First-principles data

Compound  Symmetry  Method  Result
monoclinic Ba5 Ca1  C2/m, #12  r²SCAN  N_5d(E<sub>F</sub>) of Ba in states/(eV·Ba atom) 0.59; N_3d(E<sub>F</sub>) of Ca in states/(eV·Ca atom) 0.35
monoclinic Fe1 La8 Pd2  C2/m, #12  r²SCAN  N_5d(E<sub>F</sub>) of La in states/(eV·La atom) 0.89; N_4f(E<sub>F</sub>) of La in states/(eV·La atom) 0.087; N_3d(E<sub>F</sub>) of Fe in states/(eV·Fe atom) 0.53; N_4d(E<sub>F</sub>) of Pd in states/(eV·Pd atom) 0.088
triclinic Au7 Pd4 Zr1  P-1, #2  r²SCAN  N_4d(E<sub>F</sub>) of Zr in states/(eV·Zr atom) 0.82; N_4d(E<sub>F</sub>) of Pd in states/(eV·Pd atom) 0.25; N_5d(E<sub>F</sub>) of Au in states/(eV·Au atom) 0.10
CsCl-type PdAl  -  r²SCAN  N_4d(E<sub>F</sub>) of Pd in states/(eV·Pd atom) 0.20; N_3p(E<sub>F</sub>) of Al in states/(eV·Al atom) 0.29
BaPt4Ga2  P42/mnm  r²SCAN  N_5d(E<sub>F</sub>) of Ba in states/(eV·Ba atom) 0.36; N_5d(E<sub>F</sub>) of Pt in states/(eV·Pt atom) 0.39; N_4s(E<sub>F</sub>) of Ga in states/(eV·Ga atom) 0.13; N_4p(E<sub>F</sub>) of Ga in states/(eV·Ga atom) 0.37
SnRuSe  P21/c  r²SCAN  N_5s(E<sub>F</sub>) of Sn in states/(eV·Sn atom) 0.031; N_5p(E<sub>F</sub>) of Sn in states/(eV·Sn atom) 0.46; N_4d(E<sub>F</sub>) of Ru in states/(eV·Ru atom) 1.04; N_4p(E<sub>F</sub>) of Se in states/(eV·Se atom) 0.42
orthorhombic Nb1 Sb1 Ti1  Pnma, #62  r²SCAN  N_3d(E<sub>F</sub>) of Ti in states/(eV·Ti atom) 0.92; N_4d(E<sub>F</sub>) of Nb in states/(eV·Nb atom) 0.51; N_5s(E<sub>F</sub>) of Sb in states/(eV·Sb atom) 0.015; N_5p(E<sub>F</sub>) of Sb in states/(eV·Sb atom) 0.096
rhombohedral Au2 Mg2 Y1 Zn2  R-3m, #166  r²SCAN  N_4d(E<sub>F</sub>) of Y in states/(eV·Y atom) 1.03; N_5d(E<sub>F</sub>) of Au in states/(eV·Au atom) 0.049; N_3d(E<sub>F</sub>) of Zn in states/(eV·Zn atom) 0.008